ordered Ge0.125Si0.875 (#115) was studied in GGA-PBEsol, where its minimum optical phonon frequency ω_min at the Γ point (imaginary modes negative) equals 101.4 cm-1, its average linear CTE at room temperature equals 2.869 ppm/°C, its mean Gruneisen parameter ⟨γ⟩ (300 K) equals 0.469, its C_P(T = 300 K) equals 20.41 J/(mol K) and its absolute entropy at 298.15 K equals 21.05 J/(mol K).

Within PBEsol, quasi-harmonic to first order, at constant pressure, with the electrons' part, if any, Pr2MgGe2 (P4/mbm) is found to have a heat capacity at constant pressure at 300 K by PBEsol of 123.0 J/(mol K).

NiRuAl2 (P4/mmm) was studied in GGA-PBEsol, where its minimum optical phonon frequency ω_min at the Γ point (imaginary modes negative) equals 166.9 cm-1, its average linear CTE at room temperature equals 9.105 ppm/°C, its linear thermal expansion coefficient perpendicular to the c axis at room temperature equals 9.468 ppm/°C, its c-axis coefficient of thermal expansion (CTE) at room temperature equals 8.378 ppm/°C, its mean Gruneisen parameter ⟨γ⟩ (300 K) equals 1.771 and its C_P(T = 300 K) equals 90.52 J/(mol K).

AcRuO3 (#221) (double counting: following, kelvin: 600) was studied in PBEsol+DMFT at 600 K, where its share of the density of states projected onto magnetic ions at the poorer gap edge in dynamical mean-field theory (0 if there is no gap or a wide band sets it) equals 0.0 % and its electronic heat capacity coefficient by DMFT equals 13.0 mJ/(mol K²).

Ho2Ni2BeB6 (#65) (element: Be) was studied in a learned potential, harmonic, at constant volume, on a structure that the potential relaxed and DFT didn't, where its constant-volume heat capacity C_V at 298 K (MLIP, harmonic approximation) equals 194 J/(mol K).

Within a learned potential, harmonic, on a structure that the potential relaxed and DFT didn't, Cs2Se (P4/nmm) is found to have an edge ratio ν_high/ν_low of the lowest-lying vibrational band gap predicted by an ML potential (1 for a gapless spectrum) of 1, a zero-point energy from a machine-learned potential of 12.2 meV/atom and a vibrational contribution to the entropy at T = 298 K (ML potential) of 171.3 J/(mol K).

AsTe (#225) was studied in PBEsol, quasi-harmonic to first order, at constant pressure, where its heat capacity at constant pressure at 300 K by PBEsol equals 51.8 J/(mol K).

Rh3H8 (Pm-3m) (temperature: 300) was studied in PET-MAD, anharmonic (SCPH), at 300 K, on a structure that the potential relaxed and DFT didn't, where its volume at room temperature from SCPH with a machine-learned potential equals 6.86 A^3/atom and its vibrational entropy at 300 K by SCPH in a learned potential equals 120 J/(mol K).

Within PBEsol, harmonic, LiZr2N3 (C2/m) is found to have a top-to-bottom frequency ratio of the lowest-lying gap in the PBEsol phonon spectrum (1 when there is no gap) of 1, a ZPE (PBEsol) of 65.5 meV/atom, a vibrational entropy at 298 K (PBEsol) of 108.6 J/(mol K) and a PBEsol harmonic phonon heat capacity C_V at 298 K of 115.8 J/(mol K).

Ho2InGe2 (#127) was studied in PBEsol, quasi-harmonic to first order, at constant pressure, with the electrons' part, if any, where its heat capacity at constant pressure at 300 K by PBEsol equals 125.5 J/(mol K).

Within PBEsol, harmonic, at constant volume, Cs3NaTe2 (Cmcm) (element: Cs) is found to have a PBEsol harmonic phonon heat capacity C_V at 298 K of 147.6 J/(mol K).

Within PBEsol, harmonic, TiNbSn (#62) (element: Sn) is found to have a top-to-bottom frequency ratio of the lowest-lying gap in the PBEsol phonon spectrum (1 when there is no gap) of 1, a ZPE (PBEsol) of 33.6 meV/atom, a vibrational entropy at 298 K (PBEsol) of 92.1 J/(mol K), a PBEsol tin phonon band center of 148 cm-1, a mean force constant of Sn (PBEsol) of 174 N/m and a one-dimensional root mean square displacement of tin atoms at 0 K (PBEsol) of 0.0333 Å.

Rb2HgO2 (#139) was studied in PET-OMAD-S (machine-learned potential), where its absolute entropy at 298.15 K equals 200.20 J/(mol K).

Within GGA-PBEsol, tetragonal thallium indium ditelluride (TlInTe2) is found to have a minimum optical phonon frequency ω_min at the Γ point (imaginary modes negative) of 25.47 cm-1, an average linear CTE at room temperature of 28.15 ppm/°C, a linear thermal expansion coefficient perpendicular to the c axis at room temperature of 34.34 ppm/°C, a c-axis coefficient of thermal expansion (CTE) at room temperature of 15.79 ppm/°C, a mean Gruneisen parameter ⟨γ⟩ (300 K) of 1.712 and a C_P(T = 300 K) of 102.40 J/(mol K).

NiAs-type PtBi (P63/mmc) was studied in PET-OMAD-S (machine-learned potential), where its absolute entropy at 298.15 K equals 97.46 J/(mol K).

Within a learned potential, quasi-harmonic to first order, at constant pressure, on a structure that the potential relaxed and DFT didn't, LaLuCo4 (F-43m) is found to have a MLIP-predicted specific heat at constant pressure at room temperature of 147.0 J/(mol K).

Experimentally, ScB2 (P6/mmm) has a linear thermal expansion coefficient of 7.1 10⁻⁶/K (293 to 873 K, average over directions) and a linear thermal expansion coefficient of 7.6 10⁻⁶/K (AlB2 type, along c, 293 to 873 K, X-ray diffraction). AlB2-type scandium diboride (ScB2) was studied in GGA-PBEsol, where its minimum optical phonon frequency ω_min at the Γ point (imaginary modes negative) equals 427.5 cm-1, its average linear CTE at room temperature equals 5.653 ppm/°C, its linear thermal expansion coefficient perpendicular to the c axis at room temperature equals 4.312 ppm/°C, its c-axis coefficient of thermal expansion (CTE) at room temperature equals 8.336 ppm/°C, its mean Gruneisen parameter ⟨γ⟩ (300 K) equals 1.240 and its C_P(T = 300 K) equals 48.87 J/(mol K).

Within PET-OMAD, harmonic, at constant volume, on a structure that the potential relaxed and DFT didn't, SrCdBiH (#186) (element: Sr) is found to have a constant-volume heat capacity C_V at 298 K (MLIP, harmonic approximation) of 85.6 J/(mol K).

Within PBEsol, quasi-harmonic to first order, at constant pressure, with the electrons' part, if any, La3Te4 (I-43d) is found to have a heat capacity at constant pressure at 300 K by PBEsol of 179.2 J/(mol K).

In2PSb (P3m1) was studied in PET-OMAD-S (machine-learned potential), where its minimum optical phonon frequency ω_min at the Γ point (imaginary modes negative) equals 37.03 cm-1, its average linear CTE at room temperature equals 5.703 ppm/°C, its linear thermal expansion coefficient perpendicular to the c axis at room temperature equals 5.405 ppm/°C, its c-axis coefficient of thermal expansion (CTE) at room temperature equals 6.300 ppm/°C, its mean Gruneisen parameter ⟨γ⟩ (300 K) equals 0.649 and its C_P(T = 300 K) equals 94.56 J/(mol K).

Within PET-OMAD-S (machine-learned potential), HfNi2Si2 (#139) is found to have a minimum optical phonon frequency ω_min at the Γ point (imaginary modes negative) of 141.9 cm-1, an average linear CTE at room temperature of 12.38 ppm/°C, a mean Gruneisen parameter ⟨γ⟩ (300 K) of 2.382, a C_P(T = 300 K) of 111.80 J/(mol K) and an absolute entropy at 298.15 K of 133.75 J/(mol K).

Within GGA-PBEsol, In2AlN3 (#156) is found to have an absolute entropy at 298.15 K of 114.42 J/(mol K).

Within PET-OMAD-S (machine-learned potential), CsCl-type RhIn (Pm-3m) is found to have an average linear CTE at room temperature of 12.29 ppm/°C, a mean Gruneisen parameter ⟨γ⟩ (300 K) of 2.361, a C_P(T = 300 K) of 49.22 J/(mol K) and an absolute entropy at 298.15 K of 73.94 J/(mol K).

Within PET-OMat, harmonic, at constant volume, on a structure that the potential relaxed and DFT didn't, (H3O)UO2(PO4) (#14) is found to have a constant-volume heat capacity C_V at 298 K (MLIP, harmonic approximation) of 173 J/(mol K).